Simulation summary

Task: estimate the r2SCAN result for monoclinic CoSi3P3 (space group P21).
Answer: non-polar reference's energy above the crystal 412 meV/atom